Simulation summary

Crystal  Symmetry  Case  Functional  Remark  Result
chalcopyrite BCuS₂  -  P replacing S, in the growth that favours it most  r²SCAN with HSE06 band edges  -  formation energy (E_F = E_g/2) 0.80 eV
Ba2Mn2TiSi2O9(PO4)  P-1  -  r²SCAN+U  -  Si 3p PDOS per atom integrated over occupied states 0.9; silicon 3p band centre (filled states only, valence band top at zero) -5.66 eV; P 3p PDOS per atom integrated over occupied states 1.0; phosphorus 3p band centre (filled states only, valence band top at zero) -4.41 eV; O 2p PDOS per atom integrated over occupied states 5.1; oxygen 2p band centre (filled states only, valence band top at zero) -3.45 eV
B₂FeMo₂  Immm  -  r²SCAN+SOC  -  Fe orbital magnetic moment (spin quantization axis along a) 0.062 μ_B
ZrBi2  Pnnm  (051) surface  r2SCAN meta-GGA  -  E_surf 0.72 J/m2
TlInS₂(101̄2)/tetragonal BaTiO₃(100) junction, fit 2  -  -  r²SCAN+rVV10 with HSE06 band edges  -  E_v(TlInS₂) - E_v(BaTiO₃) 1.66 eV; E_c(TlInS₂) - E_c(BaTiO₃) -0.837 eV
Cu₂Pd₆Sn  C2/m  -  r2SCAN meta-GGA  -  V_zz(Cu) -1.37 ×10²¹ V/m²; η_Q(Cu) 0.40; magnitude of C_Q(Cu) 7.30 MHz; highest nuclear quadrupole resonance frequency of copper 3.75 MHz; V_zz(Sn) -8.04 ×10²¹ V/m²; η_Q(Sn) 0.20
As₂Mg₄Te₃Zn₂  P6₃/mmc  -  r²SCAN+rVV10  -  cell volume per atom 22.6 Å3/atom
CdTe₂Zn  P4̄m2  Te on the Zn site  DD-RSH-CAM  further charges may be stable  (2+/+) level relative to the valence band maximum 0.22 eV; (2+/+) level's depth below the conduction band minimum 2.03 eV; (+/0) level relative to the valence band maximum 0.55 eV; (+/0) level's depth below the conduction band minimum 1.70 eV; (0/2-) level relative to the valence band maximum 1.48 eV; (0/2-) level's depth below the conduction band minimum 0.77 eV
Al₄Au₃GaSr₂  P4̄m2  -  r2SCAN meta-GGA  -  magnitude of C_Q(Ga) 29.2 MHz; highest nuclear quadrupole resonance frequency of gallium 14.6 MHz
CoPt₂Zn  Pmmm  -  r2SCAN meta-GGA  -  Co 3d PDOS per atom integrated over occupied states 7.6; DOS-weighted average of E − E_F over occupied Co 3d states -2.67 eV; Pt 5d PDOS per atom integrated over occupied states 9.2; DOS-weighted average of E − E_F over occupied Pt 5d states -3.53 eV; Zn 3d PDOS per atom integrated over occupied states 10; DOS-weighted average of E − E_F over occupied Zn 3d states -7.42 eV
BaO₈P₂Pt  C2/m  conduction electrons  r²SCAN+SOC  -  Seebeck coefficient at 900 K and a carrier concentration of 1e+18 cm⁻³ -783 μV K⁻¹; Seebeck coefficient at 900 K and a carrier concentration of 1e+19 cm⁻³ -585 μV K⁻¹; Seebeck coefficient at 900 K and a carrier concentration of 1e+20 cm⁻³ -386 μV K⁻¹; Seebeck coefficient at 900 K and a carrier concentration of 1e+21 cm⁻³ -185 μV K⁻¹
PdAu2Bi  Pmmn  -  r2SCAN meta-GGA  -  average net Bader charge per Pd atom -0.19 e; average net Bader charge per Au atom -0.24 e; average net Bader charge per Bi atom 0.67 e
Cd₂SeTe  I4̄2d  F replacing Se  HSE06 hybrid DFT  -  (+/0) level relative to the valence band maximum 1.45 eV; (+/0) level's depth below the conduction band minimum 0.01 eV
Al₄GaIr₃La₂  P4̄m2  -  r2SCAN meta-GGA  -  La 5d PDOS per atom integrated over occupied states 2.1; DOS-weighted average of E − E_F over occupied La 5d states -2.74 eV; La 4f PDOS per atom integrated over occupied states 0.2; DOS-weighted average of E − E_F over occupied La 4f states -1.90 eV; Ir 5d PDOS per atom integrated over occupied states 8.2; DOS-weighted average of E − E_F over occupied Ir 5d states -2.72 eV
Ga₅InMg₈  I4̄  -  r2SCAN meta-GGA  -  V_zz(In) 9.35 ×10²¹ V/m²; η_Q(In) 0.00; magnitude of C_Q(In) 175 MHz; highest nuclear quadrupole resonance frequency of indium 29.1 MHz
LaAgZnAs2  P3m1  -  HSE06+SOC  -  S_undoped(600 K) 71 μV K⁻¹; S_undoped(900 K) 44 μV K⁻¹
O₆ScY₃  Cmc2₁  O monovacancy, site 8b at 0.16 0.01 0.27  DD-RSH-CAM  -  (2+/+) level relative to the valence band maximum 4.40 eV; (2+/+) level's depth below the conduction band minimum 2.37 eV; (+/0) level relative to the valence band maximum 5.12 eV; (+/0) level's depth below the conduction band minimum 1.66 eV; (0/-) level relative to the valence band maximum 5.94 eV; (0/-) level's depth below the conduction band minimum 0.84 eV
Bi₂CeCu₂LaSb₂  P4mm  -  r²SCAN+rVV10  -  E_f -0.74 eV/atom
YSb3S6  Pmn21  -  HSEsol  -  calculated lowest direct bandgap 1.77 eV; mass per unit volume 4.60 g/cm^3; decomposition energy ΔE_d (compound minus competing phases) 19 meV atom⁻¹
Ca₂NPZn  P2₁/m  conduction electrons  HSE06+SOC  -  highest power factor normalised by the relaxation time at 300 K 18 ×10¹⁰ W/(m K² s); highest power factor normalised by the relaxation time at 600 K 39 ×10¹⁰ W/(m K² s); highest power factor normalised by the relaxation time at 900 K 54 ×10¹⁰ W/(m K² s)
AgAlO₂  I4̄2d  -  GGA-PBEsol  -  E_f -1.88 eV/atom
Hf2Fe3Sn  P63/mmc  neutral Fe-on-Sn antisite, 36-atom cell, from the pure elements  MS-PBEl  doubtful: it includes the strain energy of another functional's geometry  E_form 0.80 eV
CaHo₂S₄  Pnma  -  r2SCAN meta-GGA  -  stiffness coefficient c44 20.2 GPa; stiffness coefficient c55 36.5 GPa; stiffness coefficient c66 44.1 GPa
ScSe₈Zr₄  R3̄m  -  r2SCAN meta-GGA  -  Sc 3d PDOS per atom integrated over occupied states 1.8; Zr 4d PDOS per atom integrated over occupied states 2.8; Se 4p PDOS per atom integrated over occupied states 4.5; DOS-weighted average of E − E_F over occupied Se 4p states -3.87 eV